First-principles data

r2SCAN with HSE06 band edges predicts that a Mg vacancy (VMg) in cubic Mg$_{3}$P$_{2}$ (remark: further charges may be stable) has a PL FWHM (300 K, electron capture, initial charge -1) of 0.34 eV.